Compound	Space group	Method	Result
trigonal aluminum lutetium oxide (AlLuO3)	P-3m1, #164	DFT (PBEsol)	cell volume 105.4 Å³; number of formula units Z 2
trigonal potassium sodium rhodium fluoride (KNa11Rh6F36)	P321, #150	r2SCAN meta-GGA	cell volume (Z = 1) 768.4 Å³
BaPtO3	Cmcm	MACE-MPA-0+D3(BJ) (machine-learned potential)	cell volume (20 atoms) 279.2 Å³; volume per atom 13.96 Å³
tetragonal potassium tantalum telluride (KTa20Te10)	I4/m, #87	r2SCAN meta-GGA	cell volume 1534 Å³; number of formula units Z 2
orthorhombic intermetallic BaRhAl2	Pnma, #62	r2SCAN meta-GGA	cell volume 728.0 Å³; number of atoms in the cell 32
Sc3AlIn2N6	P31m	SevenNet-l3i5 (machine-learned potential)	cell volume 170.9 Å³; number of formula units Z 1; volume per atom 14.24 Å³
Li3V5O8	P1	r²SCAN+U	cell volume (16 atoms) 144.3 Å³; volume per atom 9.020 Å³
CuIn3Sb2Te2	P-4m2	r2SCAN meta-GGA	cell volume (Z = 1) 262.2 Å³
tetragonal intermetallic CeCd3	I4/mmm, #139	DFT (PBEsol)	cell volume 183.2 Å³; number of atoms in the cell 8; volume per atom 22.90 Å³
tetragonal In5PAs4	I-4m2, #119	GFN1-xTB (tight binding)	cell volume 555.4 Å³; number of atoms in the cell 20
rhombohedral magnesium indium nitride (Mg2InN)	R-3m, #166	HSE03	cell volume (hexagonal axes, Z = 3) 205.5 Å³
hexagonal cesium antimonide	P63/mmc, #194	PBE+D3	cell volume 460.4 Å³; number of atoms in the cell 8